DFT results

[the study of a defect (r2SCAN, against HSE06's band edges)] pyrite-type GeN2, Ir at the Ge position: defect's formation energy in mid-gap, under the growth that favours it = 0.05 eV